First-principles data

CsHg2O2 [P-1]
functional: SCAN
cell volume V: 268.8 Å³
number of atoms in the cell: 10

Fe3Br2Cl4 [P31m]
functional: r2SCAN+rVV10
volume of the conventional unit cell (9 atoms): 194.8 Å³

TaVO5 [P2/m]
functional: PET-MAD-S 1.6 (machine-learned potential)
unit cell volume: 178.1 Å³
number of atoms in the cell: 14

ZrTiVSe6 [Cm]
functional: r2SCAN+D3(BJ)
unit cell volume: 417.7 Å³
number of formula units Z: 2
volume per atom: 23.21 Å³

ZnO [R3m]
functional: BEEF-vdW
volume of the conventional unit cell (hexagonal axes): 377.8 Å³
number of formula units Z: 15

ZnGeTe2 [P3m1]
functional: DFT-LDA
cell volume (4 atoms): 105.8 Å³
volume per atom: 26.44 Å³

Ca47Sc2Al17 [P1]
functional: r2SCAN meta-GGA
unit-cell volume (Z = 1): 2124 Å³

HfZrSi2 [Pmc2_1]
functional: GGA-PBE
unit cell volume: 139.6 Å³
number of formula units Z: 2

KPbP [P6_3mc]
functional: SevenNet-l3i5 (machine-learned potential)
cell volume V (Z = 2): 206.2 Å³

Ga2IClBr4 [P1]
functional: rVV10
volume of the conventional unit cell: 233.6 Å³
number of atoms in the cell: 8

InAlS2Se [Cmc2_1]
functional: HSE06+D3
cell volume V: 471.9 Å³
number of atoms in the cell: 20

Zr2CoCu [Pm]
functional: GGA-PBEsol
unit cell volume: 65.66 Å³
number of atoms in the cell: 4
volume per atom: 16.41 Å³

ZrTi6Sn4 [R-3m]
functional: OFR2
volume of the conventional unit cell (hexagonal axes): 623.6 Å³
number of formula units Z: 3
volume per atom: 18.90 Å³

K3AuO [Pm-3m]
functional: GGA-PBEsol
unit cell volume (Z = 1): 141.0 Å³
volume per atom: 28.20 Å³

YAuF6 [Pna2_1]
functional: r2SCAN meta-GGA
cell volume (32 atoms): 490.6 Å³

tetragonal K2SnCl6
functional: MACE-MPA-0 (machine-learned potential)
unit cell volume: 546.6 Å³
number of formula units Z: 2

GaAl3As3Sb [R3m]
functional: DFT-LDA
unit cell volume (hexagonal axes): 570.1 Å³
number of atoms in the cell: 24

Li3SbS4 [I-42m]
functional: r2SCAN+D4
conventional cell volume (Z = 2): 343.0 Å³

PdAg2S [Cmcm]
functional: r2SCAN meta-GGA
unit cell volume: 278.9 Å³
number of atoms in the cell: 16

Co2RhAl3 [P4/mmm]
functional: GGA-PBE
unit cell volume: 73.63 Å³
number of atoms in the cell: 6

Li4La5Se7 [P-3m1]
functional: r2SCAN+rVV10
cell volume (Z = 1): 390.6 Å³
volume per atom: 24.41 Å³

SrPtSi3 [I4mm]
functional: r2SCAN meta-GGA
cell volume V (10 atoms): 184.9 Å³

YCu [Pm-3m]
functional: r2SCAN meta-GGA
unit cell volume (2 atoms): 41.52 Å³

sulvanite Cu3VS4 [P-43m]
functional: GGA-PBE
unit cell volume: 160.3 Å³
number of atoms in the cell: 8
volume per atom: 20.04 Å³